Computed values

formula, system, method, remark, highest-frequency Γ mode without LO–TO splitting [cm⁻¹]
ordered chalcopyrite ZnSnP2, +1.5% uniaxial strain along [110], DFT (PBEsol), without LO-TO splitting, 347